When O6 Ta1 V2 (#1) is calculated with r2SCAN+U, the unit-cell volume is 102.8 Å³ and the number of formula units Z is 1. When Sn2Sb2Se5 (P-3m1) is calculated with r2SCAN+rVV10, the unit-cell volume (Z = 1) is 243.2 Å³ and the volume per atom is 27.02 Å³. When Hg3 Mg2 Si4 Sr2 Zn1 (#6) is calculated with PBEsol, the unit-cell volume (12 atoms) is 255.1 Å³. We ran r2SCAN on B2 YMg (#221) and found that its unit-cell volume (Z = 1) is 55.42 Å³. When rutile VO2 is calculated with PBE, the unit-cell volume (Z = 2) is 59.73 Å³. When WN2 (P63/mmc) is calculated with PBEsol, the unit-cell volume (Z = 2) is 56.66 Å³. When Ca1 O6 S1 Zn2 (#148) is calculated with r2SCAN+D3(BJ), the unit-cell volume (hexagonal axes) is 326.9 Å³ and the number of formula units Z is 3. We ran r2SCAN+rVV10 on B1 LuTe and found that its unit-cell volume is 217.0 Å³ and its number of formula units Z is 4.